DFT results

r2SCAN+U run on Ni2ScNbO6 in R32 finished: magnetic moment = 0.00 μB/formula unit
r²SCAN run on MnPd7 in No. 225 finished: magnetic moment = 6.43 μB per formula unit